Simulation summary

formula, space group, system, theory, remark, result
Ni4MnGe3, Im-3m, -, optB86b-vdW, not the ground state, density of states within about 0.2 eV of the Fermi level 0.619 states/eV per atom; spin polarisation near the Fermi level -6.82 %; largest spin moment on one atom 3.349 μB
Pt3Sn(0001) surface, P6_3/mmc, 9.2 Å film, vdW-DF2, -, density of states within about 0.2 eV of the Fermi level 0.718 states/eV per atom
Ba6Pd2Zn, P-31m, -, DFT (r2SCAN), -, density of states within about 0.2 eV of the Fermi level 0.558 states/eV per atom
Cu4In3Sn2Sb, P3m1, -, DFT (r2SCAN), -, density of states within about 0.2 eV of the Fermi level 0.337 states/eV per atom
V2Co, P-3m1, -, DFT (r2SCAN), doubtful, density of states within about 0.2 eV of the Fermi level 0.916 states/eV per atom; spin polarisation near the Fermi level 59.84 %; largest spin moment on one atom 1.310 μB
IrCu3(11-20) surface, R-3m, 7.8 Å film, vdW-DF3-opt2, doubtful, density of states within about 0.2 eV of the Fermi level 0.629 states/eV per atom
AlBN2, P21/m, -, DFT (LDA), -, density of states within about 0.2 eV of the Fermi level 0.175 states/eV per atom
VRh, Cmmm, -1.5% uniaxial strain along [010], revTPSS, -, density of states within about 0.2 eV of the Fermi level 0.748 states/eV per atom; mean Fermi velocity 2.774 10⁵ m/s